DFT results

crystal; space group; functional; net magnetisation [μB per formula unit]
Ac2 Ba1 Mn1 S5; I4/mcm, no. 140; r2SCAN+rVV10; 0.00
anatase-type ZrO2; -; DFT (r2SCAN); 0.00
CuGaSi2; P3m1; DFT (r2SCAN); 0.00
BiGa(BO3)2; C2; hybrid DFT (HSE06); 0.00